DFT results

PET-OMat-S (machine-learned potential) predicts that GePbC (No. 156) has a conventional cell volume of 123.3 Å³ and a number of atoms in the cell of 6.
SevenNet-0 (machine-learned potential) predicts that GeSi2N4 (No. 74) has a cell volume V of 253.0 Å³ and a number of atoms in the cell of 28.
r2SCAN+SOC predicts that BaCa3Zn4Ge4 (No. 12) has a cell volume V of 556.4 Å³, a number of atoms in the cell of 24 and a volume per atom of 23.18 Å³.
SCAN+rVV10 gives Li4CuNBrCl (No. 44) a unit cell volume (Z = 2) of 255.5 Å³.
LAK predicts that L12 Pd3Au (Pm-3m) has a unit cell volume (Z = 1) of 67.99 Å³ and a volume per atom of 17.00 Å³.
GGA-PBEsol gives Zr3CN2 (I4/mmm) a cell volume of 145.3 Å³, a number of formula units Z of 2 and a volume per atom of 12.10 Å³.
PBE+D3(BJ) gives Zr2SeTe3 (No. 164) a unit-cell volume of 336.0 Å³ and a number of formula units Z of 2.
r²SCAN gives C15 MgCu2 a cell volume (Z = 8) of 339.4 Å³.